Formula; Symmetry; Functional; Resistivity times mean free path, ρλ (mean over directions) [10⁻¹⁶ Ω m²]; Resistivity times mean free path, ρλ (in the basal plane) [10⁻¹⁶ Ω m²]; Resistivity times mean free path, ρλ (along c) [10⁻¹⁶ Ω m²]; Poisson's ratio (Hill average); Longitudinal speed of sound in a polycrystal [km/s]; Transverse speed of sound in a polycrystal [km/s]
Ba2Rh; P-3m1; PBEsol; 23.89; 23.74; 24.19; 0.318; 1.893; 0.978
Hf1 Pd1 Rh2; P4/mmm; PBEsol; 8.251; 7.885; 9.095; 0.284; 5.335; 2.930